tetragonal BaAgAu2Sn (space group I-4m2, no. 119) | DFT (r2SCAN) | ħω_p (intraband, unscreened) 4.53 eV | lowest unscreened intraband plasma energy over electric-field directions 3.35 eV | quasi-static Q_LSPR (−ε1/ε2) at 633 nm 0.56 | solar absorptance of an opaque sample 38 % | luminous transmittance of a 10 nm thick film 34 % | width of the hyperbolic region 0.00 eV
cubic GaN(111)A grown on hexagonal MoTe2(0001), lattice match 2 | r2SCAN+rVV10 | separation work 0.530 J/m2 | shortest interfacial contact distance 2.04 Å | interface dipole potential 0.623 eV
Cu3NbSe2S2 (space group Cmm2), at 300 K | DFT (r2SCAN) | lattice thermal conductivity κL 5.2 W/(m K) | kL (no isotope scattering) 5.3 W/(m K) | lattice thermal conductivity at a grain size of 100 nm 2.9 W/(m K) | lattice contribution to the thermal diffusivity 2.9 mm²/s | isochoric heat capacity per unit volume 1.77 MJ/(m³ K) | anharmonic phonon linewidth as a percentage of phonon frequency (weighted by heat capacity) 2.0
Ti6AuZn (space group Pm-3) | DFT (r2SCAN) | Zn quadrupolar coupling magnitude 0.454 MHz | highest ν_NQR(Zn) 0.129 MHz
triclinic Ni2Ru2Ir5 (space group P-1, no. 2) | DFT (r2SCAN) | EFG tensor eigenvalue Vzz for Ni -2.16 ×10²¹ V/m² | asymmetry parameter of the electric field gradient at Ni 0.45 | Ni quadrupolar coupling magnitude 8.47 MHz | highest ν_NQR(Ni) 4.37 MHz | EFG tensor eigenvalue Vzz for Ru 2.43 ×10²¹ V/m²
La3Ag2Ga7 (space group R-3m) | DFT (r2SCAN) | Drude plasma energy ħΩ_p 3.54 eV | rms Fermi velocity ⟨v_F²⟩^(1/2) 5.21 ×10⁵ m/s | resistivity–mean free path product (ρλ) 23.1 ×10⁻¹⁶ Ω m² | lowest plasma frequency ωp 3.12 eV | maximum Drude plasma frequency 3.73 eV | product of bulk resistivity and mean free path (ρ0λ) along the optimal axis 20.6 ×10⁻¹⁶ Ω m²
Ca2Ge (space group Pnma), V on Ca's site, site 4c at 0.15 0.25 0.58 | r2SCAN with HSE06 band edges | no. of unpaired electrons for defect charge +1 2 | no. of unpaired electrons for defect charge 0 3 | no. of unpaired electrons for defect charge -1 4
CsCuTcBr6 (space group P312) | r2SCAN+rVV10 | energy above the hull (EAH) 92 meV per atom | cohesion energy 3.10 eV per atom | density 4.14 g cm⁻³
monoclinic Cs3TiBr6 (space group C2/c, no. 15) | r2SCAN+U+rVV10 | electron effective mass along a direction 14° from [10−1] 36 m₀
tau-MnAl (space group P4/mmm), +1% uniaxial strain along [100] | DFT (r2SCAN) | unit-cell parameter c 3.621 Å | density 5.042 g cm⁻³ | mean nearest-neighbour distance 2.647 Å | shortest Mn–neighbor distance in the first coordination shell 2.647 Å | longest Mn–neighbour distance in the first coordination sphere 2.742 Å | strain averaged over the two transverse directions -0.371 % [experimental value: unstrained MnAl (τ (L1_0), P4/mmm): density 5.2 g/cm³; unstrained MnAl (τ, tetragonally distorted CsCl type, P4/mmm): a = 2.77, c = 3.54 Å]
rock-salt LiF(100) covered by cubic PbSe(100) | r2SCAN+rVV10 with HSE06 band edges | valence-band edge of PbSe above that of LiF 5.08 eV | conduction-band edge of PbSe above that of LiF -6.46 eV
monoclinic Bi3TiTaO9 (space group P21, no. 4) | DFT (r2SCAN) | energy above the hull (EAH) 0.0 meV per atom | cohesion energy 5.45 eV per atom | density 8.91 g cm⁻³ | DFT+SOC formation energy -2.128 eV per atom